crystal; symmetry; functional; remark; net magnetic moment [μB/formula unit]
red bronze KMo3O9; -; r²SCAN+rVV10; -; 0.00
bismuth chromite; R3c; r2SCAN; -; 0.00
L12 CoNi3; Pm-3m; LDA; -; 3.68
PdPt2CuZn2; P4/mmm; r2SCAN; -; 0.00
Eu2VMoO8; I-4; r2SCAN; -; 13.00
monoclinic Pt3Si; -; r2SCAN; -; 0.00
Co4Ti3Fe; Im-3m; r²SCAN+rVV10; another spin order may be lower; 7.52
Cs2Cr3ThO12; R3; r2SCAN; -; 0.00
CoTaO3; R-3; BLYP; another spin order may be lower; 2.0
GaHfN2; P63mc; r2SCAN; -; 0.00
KNdTe2; R-3m; PBE; 4f moments left out; 0.00
uranium diarsenide; P4/nmm; HSE06; other calculations of this phase find no net moment; 1.96
NaCaBiF6; P3; r2SCAN; -; 0.00
tungsten difluoride dioxide; Cmcm; r²SCAN+rVV10; -; 0.00
Mn2FePtPd8; Cm; PBEsol; another spin order may be lower; 13.22
K3CrH6; Fm-3m; HSE12s; another spin order may be lower; 3.0
AlVMoO7; P21; r2SCAN; -; 0.00
MgHgO2; R-3m; r2SCAN; -; 0.00
Cu2Nb8O21; C2/m; r2SCAN; -; 0.00
LaNiGeSi; Cmcm; LDA; -; 0.00
strontium iodide; Fm-3m; r²SCAN+rVV10; -; 0.00
Ti3NiN; Cmcm; r2SCAN; -; 0.00
FeCo7; P-6m2; SCAN+rVV10; -; 14.88
MnBiInTe4; R3m; LDA; another spin order may be lower; 4.61
AcIr2Ge2; I4/mmm; r2SCAN; -; 0.00
Fe2O2(TeO3); P21/c; r²SCAN+U; -; 0.00
B2 FeCo; -; WC; -; 4.49
MnRhCoGe; F-43m; r2SCAN; -; 5.05
LiFe6P4; P-6m2; WC; -; 5.45
V2O3(OH); Pm; r2SCAN; -; 3.00
HfCrGe2; Pbam; r2SCAN; -; 0.00
Co9Ge; P21/m; r2SCAN; -; 15.37